DFT results

At the PBEsol with the coupling to phonons level, Zr4TaC4 (space group I4/m) shows a Sommerfeld coefficient γ of 20.23 mJ/(mol K²). At the PBEsol with the coupling to phonons level, Zr<sub>2</sub>TaC<sub>2</sub> (space group P-3m1) shows a Sommerfeld coefficient γ of 7.45 mJ/(mol K²). According to PBEsol with the coupling to phonons, BaRu<sub>2</sub>B<sub>2</sub> (space group I4/mmm) has a Sommerfeld coefficient γ of 13.28 mJ/(mol K²).